Simulation summary

Calculations on the plutonium vanadium oxide PuVO5 (C2/c, No. 15) with r2SCAN meta-GGA yield a volume of 15.9 Å³ per atom.

Calculations on the Ca-Rh-In compound Ca2Rh2In (C2/c, No. 15) with r2SCAN meta-GGA yield a mean Bader charge (Ca) of 1.34 e, a mean Bader charge (Rh) of -1.30 e and a mean Bader charge (In) of -0.08 e.

With HSE06 hybrid DFT, we obtain for the molybdenum gallium fluoride MoGaF6 (Fm-3m, No. 225) a calculated band gap of 3.47 eV.

With r²SCAN+U, we obtain for CoFeV4O12 (P1) an elastic constant (C45) of -3.4 GPa, an elastic constant (C46) of -2.3 GPa and an elastic constant (C56) of 4.8 GPa.

With HSE06 hybrid DFT, we obtain for Ba2BS6 (P21/c, No. 14) a calculated least direct gap of 3.24 eV and a calculated band gap with spin-orbit coupling of 3.24 eV.

Calculations on the gadolinium tin oxide Gd2Sn2O7 (Fd-3m, No. 227) with HSE06, on the structure from r²SCAN, of the electrons alone, at long wavelengths yield a birefringence of 0.000 and a refractive index of 1.984.

With HSE06 hybrid DFT, we obtain for the silver cadmium gallium telluride AgCdGaTe3 (P1, No. 1) a calculated band gap of 0.72 eV.

With AM05+SOC, we obtain for the Ti-Ag compound TiAg (Pm-3m, No. 221) a density of states within about 0.2 eV of the Fermi level of 1.118 states/eV per atom, a largest spin moment on one atom of 0.663 μB and a largest orbital moment on one atom, in size of 0.003 μB.

With r²SCAN+rVV10, we obtain for Na2TlPaTe4 (P2/m) a field gradient Vzz (Tl) of 2.52 ×10²¹ V/m² and a field gradient's asymmetry (Tl) of 0.90.

With r²SCAN+U, we obtain for NdCoB5O10 (P21/c) a field gradient Vzz (Co) of 7.52 ×10²¹ V/m², a field gradient's asymmetry (Co) of 0.85, a quadrupole coupling size (Co) of 76.3 MHz and a highest NQR line (Co) of 15.1 MHz.

With DFT (PBEsol), we obtain for the Ti-Ta-Re compound TiTaRe3 (Fmm2, No. 42) (under 10 GPa pressure) a volume of 14.7 Å³ per atom.

With MS1, we obtain for a neutral Te vacancy (site 2 of 7) in cadmium mercury zinc telluride CdHg3Zn3Te7 (R3m, No. 160) (42-site supercell, all Δμ = 0 relative to the elemental phases) (remark: doubtful: it includes the strain energy of another functional's geometry) a formation energy of 2.00 eV.

With r2SCAN meta-GGA, we obtain for the lithium oxide Li2O2 (P-62m, No. 189) (remark: signs depend on the cell's orientation) a piezoelectric stress coefficient (e11) of -0.22 C/m².

Calculations on the tantalum selenide TaSe5 (Cmcm, No. 63) with r²SCAN+rVV10 yield an electrons per atom (filled shells, Ta 5d) of 3.9, an electrons per atom (filled shells, Se 4p) of 4.2 and a band centre from the Fermi level (filled shells, Se 4p) of -4.20 eV.

With r2SCAN meta-GGA, we obtain for the potassium magnesium rhodium oxide K2MgRh2O6 (R-3, No. 148) a mean Bader charge (K) of 0.85 e, a mean Bader charge (Mg) of 1.74 e, a mean Bader charge (Rh) of 1.58 e and a mean Bader charge (O) of -1.10 e.

With r2SCAN meta-GGA, we obtain for the In-Ga-Sn compound InGaSn2 (P4/mmm, No. 123) (remark: elastically unstable) a density of 6.99 g/cm³.

Calculations on H at an interstitial site in wurtzite ZnS (at the chemical potential limit most favorable to the defect) with r²SCAN with HSE06 band edges yield a formation energy with Fermi level at valence band top (charge +1) of 0.40 eV, a formation energy with Fermi level at valence band top (charge 0) of 2.99 eV and a formation energy with Fermi level at valence band top (charge -1) of 4.70 eV.

Calculations on F-43m beryllium telluride (110) grown on Pm-3m strontium zirconate (110) with r²SCAN+rVV10 yield a work of separation of 1.78 J/m², a shortest distance across of 1.49 Å and an interface dipole of 1.67 eV.

With r2SCAN meta-GGA, we obtain for the magnesium ruthenium iridium antimonide MgRuIrSb (F-43m, No. 216) an elastic constant (C11) of 301 GPa, an elastic constant (C12) of 130 GPa and an elastic constant (C44) of 97.7 GPa.

Calculations on the La-Ag-Zn compound LaAgZn (C2/m, No. 12) with r2SCAN meta-GGA yield a colour CIELAB (L*) of 84, a colour CIELAB (a*) of 0.00, a colour CIELAB (b*) of 10 and a colour CIELAB (C*) of 10.

With r2SCAN meta-GGA, we obtain for BaZn(BO3)F (P-6, No. 174) a largest Pockels coefficient of 1.97 pm/V, a largest n3r of 10.0 pm/V and a largest n3r over the permittivity along the field of 1.13 pm/V.

With r2SCAN meta-GGA, we obtain for the La-Fe-Al compound La6Fe9Al5 (I4/mcm, No. 140) a magnetisation of 0.62 T and a spin polarisation at Fermi level of -27 %.

With r²SCAN+rVV10, we obtain for the Ca-Bi compound Ca2Bi (I4/mmm, No. 139) (absolute temperature 300 K) a cubic forces at classical thermal displacements percent of harmonic of 18, a four phonon percent of heat carrying phonons scattering of 7 and a tunnelling percent of conductivity of 4.

With r2SCAN meta-GGA, we obtain for Y2NiCuC (P4/mmm) (remark: metallic, and in good metals electrons carry most of the heat) an electronic thermal conductivity by Wiedemann Franz at 300 K of 31 W/(m K), a bulk over shear modulus of 2.08, a longitudinal sound speed of 5.52 km/s, a transverse sound speed of 2.99 km/s, a mean sound speed of 3.34 km/s, a Debye temperature of 382 K and a minimum lattice thermal conductivity of 0.94 W/(m K).

With r²SCAN+rVV10, we obtain for Ba3AlO3NHF (Cmce) a volume of 15.4 Å³ per atom.

With r2SCAN meta-GGA, we obtain for a dilute Sc solute in L10 NiPt (P4/mmm) (remark: it replaces Ni) a heat of solution at saturation of 1.08 eV and a change of volume of 7.7 Å³ per solute atom.

With HSEsol, we obtain for the Li-Ga compound Li3Ga (Fm-3m, No. 225) (under biaxial strain of -3.6% in the (110) plane, other dimensions fixed) a lowest optical phonon at the zone centre (negative if imaginary) of 223.3 cm⁻¹.

Calculations on P substituting for Si in Ag2CdSiSe2S2 (C2, No. 5) with HSE06 hybrid DFT yield a transition level above valence band (+1/-1) of 1.52 eV and a transition level below conduction band (+1/-1) of 0.20 eV.

Calculations on tantalum(110) on an yttrium orthoaluminate (100) (orthorhombic perovskite structure) substrate with r²SCAN+rVV10 with HSE06 band edges yield an electron barrier of 2.89 eV.

Calculations on the barium indium germanide Ba3In4Ge2 (C2/m, No. 12) with r2SCAN meta-GGA yield a shear modulus of 25.2 GPa, a Young's modulus of 61.2 GPa, a Poisson ratio of 0.22, a density of 5.69 g/cm³, a hydrostatic bulk modulus of 33.9 GPa and a universal anisotropy index of 0.53.

With Boltzmann equation in PET-MAD, on a structure that the potential relaxed and DFT didn't, with V's mass set to 74.9, we obtain for Cs2Ga2TaVO9 (P21/m, No. 11) (temperature: 300, mass of: V, mass: 74.9) a mean lattice thermal conductivity at 300 K by the Boltzmann equation in a learned potential, with one element's mass changed of 1.19 W/(m K), a lattice thermal conductivity in its best direction at 300 K by the Boltzmann equation in a learned potential, with one element's mass changed of 1.32 W/(m K), a lattice thermal conductivity in its worst direction at 300 K by the Boltzmann equation in a learned potential, with one element's mass changed of 1.08 W/(m K), a ratio of the best direction's lattice thermal conductivity to the worst's at 300 K by the Boltzmann equation in a learned potential, with one element's mass changed of 1.22, a mean lattice thermal conductivity with one isotope of each element at 300 K by the Boltzmann equation in a learned potential, with one element's mass changed of 1.19 W/(m K) and a mean width of the phonons, as a share of their frequency, at 300 K by the Boltzmann equation in a learned potential, with one element's mass changed of 3.89 %.

With r²SCAN+U, we obtain for K2NiMo2O8 (Cmce) a mean Bader basin volume (K) of 21.2 Å³, a mean Bader basin volume (Ni) of 8.5 Å³, a mean Bader basin volume (Mo) of 11.1 Å³ and a mean Bader basin volume (O) of 17.6 Å³.